At the r2SCAN+rVV10 level, tetragonal In4GeAs2S [I-4] shows a unit cell volume (Z = 2) of 444.8 Å³.
At the r2SCAN level, triclinic Mg2Ca5F12 [P-1] shows a unit cell volume (19 atoms) of 283.5 Å³.